CsH₃P₂O₆ (#2) by r2SCAN meta-GGA -> highest phonon frequency 2920 cm-1, highest longitudinal phonon frequency at gamma 2918 cm-1, mean phonon frequency 705 cm-1, Debye temperature of the mean phonon frequency 1353 K, widest phonon gap 525 cm-1, zero point energy 131.2 meV/atom
Ba2AlTaO6 (Fm-3m), Ir substituting for Ta, 1 in 4 by mBJ -> computed widest gap near the Fermi level 2.391 eV, computed gap between filled and empty levels 0.000 eV
tantala (#8), native Ta interstitial by r2SCAN with HSE06 band edges (remark: further charges may be stable) -> emission width at 300 K (hole capture at charge +3) 0.56 eV
SbSe₂ (#12) by r2SCAN+rVV10 -> computed least direct gap with spin-orbit coupling 0.92 eV
ordered LiSn₀.₅Ge₀.₅S₂ (#8) by GGA-PBEsol -> mean electron effective mass 0.39 m_e
La₆RuGa₃ (#14), 99Ru Mössbauer spectroscopy by r2SCAN meta-GGA -> isomer shift against Ru metal (Ru) 0.25 mm/s, quadrupole coupling (Ru) -0.86 mm/s, field gradient Vzz (Ru) -11.0 ×10²¹ V/m², field gradient's asymmetry (Ru) 0.10
HoNi₄Au (#216) by r2SCAN meta-GGA -> electrons per atom (filled shells, Ho 5d) 2.6, band centre from the Fermi level (filled shells, Ho 5d) -2.79 eV, electrons per atom (filled shells, Ni 3d) 8.9, band centre from the Fermi level (filled shells, Ni 3d) -1.60 eV, electrons per atom (filled shells, Au 5d) 9.6, band centre from the Fermi level (filled shells, Au 5d) -4.70 eV
La₂NiGa₆ (#225) by r2SCAN meta-GGA (remark: metallic, and in good metals electrons carry most of the heat) -> bulk over shear modulus 1.94, longitudinal sound speed 4.41 km/s, transverse sound speed 2.44 km/s, mean sound speed 2.72 km/s, Debye temperature 300 K, minimum lattice thermal conductivity 0.71 W/(m K)
amorphous Si60Ca40 oxide by r2SCAN+rVV10 (remark: a learned potential made the glass) -> mean Born charge (Ca) 2.36 e, mean Born charge (O) -1.75 e, mean Born charge (Si) 3.10 e
SrCo₂F₆ (#162) by r2SCANh -> band gap by r2SCANh 3.82 eV, excess of the least direct gap over the band gap by r2SCANh 0.00 eV
rubidium hexachloroplatinate (#225), holes in the valence band by r2SCAN + spin-orbit coupling -> Seebeck coefficient at 600 K (doping 1e+18 per cm³) 774 μV/K, Seebeck coefficient at 600 K (doping 1e+19 per cm³) 576 μV/K, Seebeck coefficient at 600 K (doping 1e+20 per cm³) 377 μV/K, Seebeck coefficient at 600 K (doping 1e+21 per cm³) 174 μV/K
berthierite (FeSb₂S₄) (#62) by LAK -> spin moment of Fe 3.52 μB